A15 Cr₃Pt (space group Pm3̄n) by PET-MAD-S 1.6 (machine-learned potential) -> unit cell volume 100.2 Å³, number of formula units Z 2, volume per atom 12.53 Å³
U2AuSb4 (space group P-4m2) by r²SCAN+rVV10 -> unit-cell volume 185.5 Å³, number of atoms in the cell 7
wolframite-type InVO₄ (space group P2/c) by DFT-r2SCAN -> cell volume 131.8 Å³, number of atoms in the cell 12, volume per atom 10.98 Å³
GeSiH6Br2 (space group Cm) by r²SCAN+D4 -> volume of the unit cell 352.4 Å³, number of formula units Z 2
AgSbCl6 (space group R-3) by r²SCAN+rVV10 -> cell volume V (hexagonal axes, 24 atoms) 595.4 Å³
Te (space group Pm3̄m) by revPBE+D3(BJ) -> conventional cell volume (1 atom) 30.46 Å³, volume per atom 30.46 Å³
Rb₂PbCdCl₆ (space group P4/mmm) by PET-MAD-S 1.6 (machine-learned potential) -> unit cell volume (10 atoms) 323.5 Å³
CeCrSbO₆ (space group P3̄1c) by r²SCAN+U -> unit cell volume 225.5 Å³, number of formula units Z 2